Simulation summary

formula; space group; system; method; result
Ag4Ba4Si2Te9; Pbam; neutral v_Te center, 8i site at (0.24, 0.06, 0.3), Te-rich conditions; r²SCAN+rVV10; "formation energy before geometry optimization 2.77 eV; change in total magnetic moment 0.0 Bohr magnetons"
Sn3PdP4; Fmm2; -; vdW-DF2; DOS within ~0.4 eV of EF 0.145 states/eV per atom
Fm-3m RbF(100) on P63/mmc Al5C3N(0001); -; -; r²SCAN+rVV10; "ideal work of separation 0.498 J m⁻²; shortest distance across the interface 1.92 Å; interface dipole Δ -3.73 eV"
AgCu2GeSe4; I-42m; -; r²SCAN; N(EF) 0.70 per eV per atom